DFT results

orthorhombic LaTbS3 (Pnma) was studied in r2SCAN shifted to the HSE06 gap, where its refractive index at long wavelengths equals 2.61, its electronic permittivity equals 6.80, its refractive index at 589 nm equals 2.83, its birefringence at long wavelengths equals 0.039, its birefringence at 589 nm equals 0.048 and its onset of direct absorption at 1 per μm equals 2.41 eV.
Within r2SCAN+U shifted to the HSE06 gap, orthorhombic FeTiO3 (Cmcm) is found to have a refractive index at long wavelengths of 1.93, an electronic permittivity of 3.74, a refractive index at 589 nm of 2.00, a birefringence at long wavelengths of 0.130, a birefringence at 589 nm of 0.124 and an onset of direct absorption at 1 per μm of 2.99 eV. Experiment gives FeTiO3 (ilmenite, R-3) a refractive index of 2.7 (at 589 nm, in the basal plane).
triclinic Rb2PuHCl6 (P-1) was studied in r2SCAN+rVV10 shifted to the HSE06 gap, where its refractive index at long wavelengths equals 1.63, its electronic permittivity equals 2.64, its refractive index at 589 nm equals 1.64, its birefringence at long wavelengths equals 0.045, its birefringence at 589 nm equals 0.048 and its Abbe number equals 51.
Within r2SCAN+U shifted to the HSE06 gap, rhombohedral CeMn2SnO6 (R3) is found to have a refractive index at long wavelengths of 2.13, an electronic permittivity of 4.55, a refractive index at 589 nm of 2.29, a birefringence at long wavelengths of 0.056, a birefringence at 589 nm of 0.075 and an onset of direct absorption at 1 per μm of 2.62 eV.
monoclinic LiPb2Br4Cl (C2/m) was studied in r2SCAN shifted to the HSE06 gap+SOC, where its refractive index at long wavelengths equals 2.32, its electronic permittivity equals 5.39, its refractive index at 589 nm equals 2.47, its birefringence at long wavelengths equals 0.057, its birefringence at 589 nm equals 0.072 and its Abbe number equals 12.
monoclinic Nd2Br5 (P2_1/m) was studied in r2SCAN+rVV10 shifted to the HSE06 gap, where its refractive index at long wavelengths equals 2.33, its electronic permittivity equals 5.45, its refractive index at 589 nm equals 2.36, its birefringence at long wavelengths equals 0.318, its birefringence at 589 nm equals 0.953 and its onset of direct absorption at 1 per μm equals 1.13 eV.
orthorhombic Cs3InI4 (Cmmm) was studied in r2SCAN+rVV10 shifted to the HSE06 gap, where its refractive index at long wavelengths equals 1.86, its electronic permittivity equals 3.47, its refractive index at 589 nm equals 1.94, its birefringence at long wavelengths equals 0.013, its birefringence at 589 nm equals 0.016 and its Abbe number equals 16.
Within r2SCAN+rVV10 shifted to the HSE06 gap, triclinic C18H13AuFP (P-1) is found to have a refractive index at long wavelengths of 1.91, an electronic permittivity of 3.64, a refractive index at 589 nm of 1.98, a birefringence at long wavelengths of 0.092, a birefringence at 589 nm of 0.116 and a Abbe number of 18.
monoclinic AgBi2S3F (P2_1/m) was studied in r2SCAN shifted to the HSE06 gap, where its refractive index at long wavelengths equals 3.12, its electronic permittivity equals 9.74, its refractive index at 589 nm equals 3.70, its birefringence at long wavelengths equals 0.437, its birefringence at 589 nm equals 0.686 and its onset of direct absorption at 1 per μm equals 2.15 eV.
orthorhombic CsK2TeCl (Cmcm) was studied in r2SCAN+rVV10 shifted to the HSE06 gap, where its refractive index at long wavelengths equals 1.79, its electronic permittivity equals 3.20, its refractive index at 589 nm equals 1.88, its birefringence at long wavelengths equals 0.031, its birefringence at 589 nm equals 0.039 and its onset of direct absorption at 1 per μm equals 2.92 eV.
rhombohedral Ca2NiTiO6 (R-3) was studied in r2SCAN+U shifted to the HSE06 gap, where its refractive index at long wavelengths equals 2.73, its electronic permittivity equals 7.43, its refractive index at 589 nm equals 3.43, its birefringence at long wavelengths equals 0.035, its birefringence at 589 nm equals 0.165 and its onset of direct absorption at 1 per μm equals 2.21 eV.
Within r2SCAN+rVV10 shifted to the HSE06 gap, triclinic C30H26N4S4 (P-1) is found to have a refractive index at long wavelengths of 1.90, an electronic permittivity of 3.59, a refractive index at 589 nm of 1.96, a birefringence at long wavelengths of 0.223, a birefringence at 589 nm of 0.262 and a Abbe number of 18.
triclinic MnSc2VO6 (P1) was studied in r2SCAN+U shifted to the HSE06 gap, where its refractive index at long wavelengths equals 2.22, its electronic permittivity equals 4.93, its refractive index at 589 nm equals 2.38, its birefringence at long wavelengths equals 0.198, its birefringence at 589 nm equals 0.321 and its onset of direct absorption at 1 per μm equals 2.56 eV.
Within r2SCAN+rVV10 shifted to the HSE06 gap, Rb3Li2PuBr9 (P-3m1) is found to have a refractive index at long wavelengths of 1.86, an electronic permittivity of 3.45, a refractive index at 589 nm of 2.00, a birefringence at long wavelengths of 0.054, a birefringence at 589 nm of 0.158 and an onset of direct absorption at 1 per μm of 1.86 eV.
monoclinic Y4N2S3 (C2/m) was studied in r2SCAN shifted to the HSE06 gap, where its refractive index at long wavelengths equals 2.38, its electronic permittivity equals 5.64, its refractive index at 589 nm equals 2.50, its birefringence at long wavelengths equals 0.037, its birefringence at 589 nm equals 0.047 and its onset of direct absorption at 1 per μm equals 3.28 eV.
Within r2SCAN+rVV10 shifted to the HSE06 gap, orthorhombic Cs3KSe4 (Immm) is found to have a refractive index at long wavelengths of 1.90, an electronic permittivity of 3.61, a refractive index at 589 nm of 2.00, a birefringence at long wavelengths of 0.263, a birefringence at 589 nm of 0.339 and an onset of direct absorption at 1 per μm of 2.20 eV.
orthorhombic C4H5N3O5 (Cmc2_1) was studied in r2SCAN+rVV10 shifted to the HSE06 gap, where its refractive index at long wavelengths equals 1.73, its electronic permittivity equals 2.99, its refractive index at 589 nm equals 1.77, its birefringence at long wavelengths equals 0.527, its birefringence at 589 nm equals 0.596 and its Abbe number equals 22.
Within r2SCAN+U shifted to the HSE06 gap, Mn2O3Br (Pnma) is found to have a refractive index at long wavelengths of 2.52, an electronic permittivity of 6.35, a refractive index at 589 nm of 2.84, a birefringence at long wavelengths of 0.204, a birefringence at 589 nm of 0.247 and an onset of direct absorption at 1 per μm of 1.85 eV.
Within r2SCAN+rVV10 shifted to the HSE06 gap, triclinic C15H9F5N2O3 (P-1) is found to have a refractive index at long wavelengths of 1.76, an electronic permittivity of 3.09, a refractive index at 589 nm of 1.82, a birefringence at long wavelengths of 0.284, a birefringence at 589 nm of 0.354 and a Abbe number of 15.
sulvanite Cu3NbSe4 (P-43m) was studied in r2SCAN shifted to the HSE06 gap, where its refractive index at long wavelengths equals 2.69, its electronic permittivity equals 7.25, its refractive index at 589 nm equals 2.98, its onset of direct absorption at 1 per μm equals 2.79 eV, its calculated onset above band gap equals 0.59 eV and its onset of direct absorption at 10 per μm equals 2.97 eV.
monoclinic MgCdS2 (C2/m) was studied in r2SCAN shifted to the HSE06 gap, where its refractive index at long wavelengths equals 2.20, its electronic permittivity equals 4.83, its refractive index at 589 nm equals 2.29, its birefringence at long wavelengths equals 0.047, its birefringence at 589 nm equals 0.060 and its Abbe number equals 17.
Within r2SCAN+U+rVV10 shifted to the HSE06 gap, NiSb2F12 (P-1) is found to have a refractive index at long wavelengths of 1.51, an electronic permittivity of 2.29, a refractive index at 589 nm of 1.53, a birefringence at long wavelengths of 0.006, a birefringence at 589 nm of 0.006 and a Abbe number of 66.
RbLiScBr5 (C2/c) was studied in r2SCAN+rVV10 shifted to the HSE06 gap, where its refractive index at long wavelengths equals 1.80, its electronic permittivity equals 3.25, its refractive index at 589 nm equals 1.85, its birefringence at long wavelengths equals 0.013, its birefringence at 589 nm equals 0.014 and its Abbe number equals 22.
Within r2SCAN shifted to the HSE06 gap, AgZnF3 (Pm-3m) is found to have a refractive index at long wavelengths of 1.63, an electronic permittivity of 2.65, a refractive index at 589 nm of 1.65, a Abbe number of 53, an onset of direct absorption at 1 per μm of 4.91 eV and a calculated onset above band gap of 1.09 eV.
monoclinic Cu2TiF8 (C2/m) was studied in r2SCAN+rVV10 shifted to the HSE06 gap, where its refractive index at long wavelengths equals 1.59, its electronic permittivity equals 2.53, its refractive index at 589 nm equals 1.61, its birefringence at long wavelengths equals 0.101, its birefringence at 589 nm equals 0.109 and its Abbe number equals 51.
rhombohedral YI2 (R3m) was studied in r2SCAN+rVV10 shifted to the HSE06 gap, where its refractive index at long wavelengths equals 2.74, its electronic permittivity equals 7.48, its refractive index at 589 nm equals 2.92, its birefringence at long wavelengths equals 0.617, its birefringence at 589 nm equals 1.271 and its onset of direct absorption at 1 per μm equals 0.95 eV.
Cs2PaBr6 (Fm-3m) was studied in r2SCAN+rVV10 shifted to the HSE06 gap, where its refractive index at long wavelengths equals 1.75, its electronic permittivity equals 3.07, its refractive index at 589 nm equals 1.78, its Abbe number equals 40, its onset of direct absorption at 1 per μm equals 4.41 eV and its calculated onset above band gap equals 1.11 eV.
orthorhombic Rb2TlCo2F7 (Imm2) was studied in r2SCAN+U shifted to the HSE06 gap, where its refractive index at long wavelengths equals 1.61, its electronic permittivity equals 2.60, its refractive index at 589 nm equals 1.63, its birefringence at long wavelengths equals 0.003, its birefringence at 589 nm equals 0.004 and its Abbe number equals 52.
rhombohedral NH4Fe(SO4)2 (R3) was studied in r2SCAN+U+rVV10 shifted to the HSE06 gap, where its refractive index at long wavelengths equals 1.72, its electronic permittivity equals 2.96, its refractive index at 589 nm equals 1.76, its birefringence at long wavelengths equals 0.002, its birefringence at 589 nm equals 0.004 and its Abbe number equals 21.
Within r2SCAN shifted to the HSE06 gap, Rb2IrF6 (P-3m1) is found to have a refractive index at long wavelengths of 1.59, an electronic permittivity of 2.52, a refractive index at 589 nm of 1.65, a birefringence at long wavelengths of 0.037, a birefringence at 589 nm of 0.102 and an onset of direct absorption at 1 per μm of 2.21 eV.
Sr2Co2O5 (C2) was studied in r2SCAN+U shifted to the HSE06 gap, where its refractive index at long wavelengths equals 2.07, its electronic permittivity equals 4.28, its refractive index at 589 nm equals 2.16, its birefringence at long wavelengths equals 0.106, its birefringence at 589 nm equals 0.128 and its Abbe number equals 14.
monoclinic Ba2AmWO6 (C2/m) was studied in r2SCAN+U shifted to the HSE06 gap, where its refractive index at long wavelengths equals 2.53, its electronic permittivity equals 6.42, its refractive index at 589 nm equals 2.13, its birefringence at long wavelengths equals 0.576, its birefringence at 589 nm equals 0.649 and its onset of direct absorption at 1 per μm equals 1.11 eV.